Calculated properties

| compound | space group | system | functional | result |
|---|---|---|---|---|
| HgGaSbTe | R3m | p-type carriers | HSE06 + SOC | highest power factor over relaxation time (300 K) 3.2 ×10¹⁰ W/(m K² s); highest power factor over relaxation time (600 K) 11 ×10¹⁰ W/(m K² s); highest power factor over relaxation time (900 K) 21 ×10¹⁰ W/(m K² s) |
| Ge2SiSe4 | P21/c | - | r2SCAN+rVV10 | bulk over shear modulus 1.63; longitudinal sound speed 2.80 km/s; transverse sound speed 1.63 km/s; mean sound speed 1.80 km/s; Debye temperature 182 K; minimum lattice thermal conductivity 0.39 W/(m K) |
| Mg$_2$Zr$_3$TaN$_6$ | C2/m | - | r2SCAN | plasma frequency 4.93 eV; rms Fermi velocity 6.12 ×10⁵ m/s; resistivity times mean free path 13.0 ×10⁻¹⁶ Ω m²; lowest plasma frequency 4.53 eV; highest plasma frequency 5.49 eV; resistivity times mean free path along best axis 10.5 ×10⁻¹⁶ Ω m² |
| Fr$_2$Zr(PO$_4$)$_2$ | P$\bar{3}$m1 | - | r2SCAN shifted to the HSE06 gap | refractive index at 589 nm (across c) 1.67; refractive index at 589 nm (along c) 1.65 |